Computed values

Ag3GaI4 (Cm)
functional: r2SCAN+rVV10
unit cell volume: 532.6 Å³
number of formula units Z: 2

TiSiC2 (P6_3mc)
functional: SevenNet-0 (machine-learned potential)
unit cell volume (8 atoms): 94.10 Å³

GaAlS3 (Cc)
functional: r²SCAN
unit cell volume: 438.2 Å³
number of formula units Z: 4

Ti2SiC (R3m)
functional: HSE12s
unit cell volume (hexagonal axes): 151.5 Å³
number of atoms in the cell: 12

simple cubic bismuth
functional: LDA
cell volume V (1 atom): 32.63 Å³

RuPt3 (Pm-3m)
functional: LDA
volume of the unit cell: 57.16 Å³
number of atoms in the cell: 4

BaCaAsF (P4/nmm)
functional: SevenNet-l3i5+D3(BJ) (machine-learned potential)
cell volume (Z = 2): 215.0 Å³

Ca2ScNbO6 (Fm-3m)
functional: GGA-PBEsol
unit cell volume: 507.7 Å³
number of atoms in the cell: 40

PdSi (palladium monosilicide) (P2_13)
functional: PET-OMAD-S (machine-learned potential)
unit cell volume (8 atoms): 111.3 Å³

ZrMo2O8 (zirconium molybdate) (P-3m1)
functional: r2SCAN+rVV10
unit-cell volume: 167.9 Å³
number of atoms in the cell: 11

KRbPd3Te4 (Fdd2)
functional: GGA-PBE
unit-cell volume (Z = 8): 2328 Å³
volume per atom: 32.33 Å³

InBPAs (P3m1)
functional: GGA-PBEsol
volume of the conventional unit cell (4 atoms): 76.11 Å³

CdAlSbTe (Cm)
functional: GGA-PBEsol
volume of the unit cell: 251.0 Å³
number of atoms in the cell: 8

Cs4Ca4AsPSb2 (Aem2)
functional: r²SCAN
unit-cell volume (48 atoms): 1925 Å³

SiSe2 (P6322)
functional: r²SCAN
volume of the unit cell (12 atoms): 407.6 Å³

Cd2Si2AsP3 (C2)
functional: GGA-PBEsol
volume of the conventional unit cell: 344.8 Å³
number of formula units Z: 2

Ti13Mo4Pt15N6 (Pm-3m)
functional: r²SCAN
unit cell volume (Z = 1): 514.5 Å³

Hf4CO (I4_1md)
functional: GGA-PBEsol
volume of the conventional unit cell (Z = 4): 370.7 Å³

CaCu2Al2 (I4/mmm)
functional: r²SCAN
cell volume (10 atoms): 182.5 Å³

Sr5V4O15 (P-3m1)
functional: PBE+U
volume of the unit cell (24 atoms): 295.2 Å³
volume per atom: 12.30 Å³

Fe5Al3 (Im-3m)
functional: r²SCAN
volume of the conventional unit cell (Z = 2): 199.7 Å³
volume per atom: 12.48 Å³

La6Ag5Al (Cmmm)
functional: GGA-PBEsol
volume of the conventional unit cell (24 atoms): 635.1 Å³
volume per atom: 26.46 Å³

NiCo4 (I4/mmm)
functional: GGA-PBEsol
unit cell volume (Z = 2): 103.6 Å³

HgB2SnO6 (R-3)
functional: r²SCAN
conventional cell volume (hexagonal axes): 333.1 Å³
number of formula units Z: 3
volume per atom: 11.10 Å³

YScNb2O8 (P1)
functional: MACE-MPA-0 (machine-learned potential)
cell volume (12 atoms): 143.9 Å³

BaNiO2 (Cmcm)
functional: r2SCAN+rVV10
volume of the unit cell (Z = 4): 250.9 Å³

CsPbAs (R3m)
functional: r²SCAN
cell volume V (hexagonal axes, 9 atoms): 343.0 Å³
volume per atom: 38.11 Å³

fluorite-type copper dialuminide
functional: GGA-PBEsol
conventional cell volume (12 atoms): 187.8 Å³

Ti (P6/mmm)
functional: vdW-DF-cx
volume of the conventional unit cell: 49.83 Å³
number of atoms in the cell: 3

In2TeSe (P3m1)
functional: r2SCAN+D3(BJ)
volume of the conventional unit cell: 261.3 Å³
number of formula units Z: 2

GeZr3O8 (P-4m2)
functional: MACE-MPA-0 (machine-learned potential)
cell volume: 137.9 Å³
number of formula units Z: 1

PO2 (I41/amd)
functional: PET-OMAD-S (machine-learned potential)
unit cell volume (12 atoms): 119.4 Å³
volume per atom: 9.950 Å³